First-principles data

* thallium gallium diselenide (TlGaSe2) (I-4m2): a learned potential, harmonic, on a structure that the potential relaxed and DFT didn't MLIP ratio of the top to the bottom of the first phonon gap (1 if gapless) 1.22, MLIP zero-point energy E_ZPE 22.7 meV/atom, harmonic lattice entropy at 298 K from ML force field phonons 176.8 J/(mol K)
* Cu2CSe3 (P1): PET-MAD, harmonic, on a structure that the potential relaxed and DFT didn't MLIP ratio of the top to the bottom of the first phonon gap (1 if gapless) 1, MLIP zero-point energy E_ZPE 51.1 meV/atom, harmonic lattice entropy at 298 K from ML force field phonons 210.6 J/(mol K)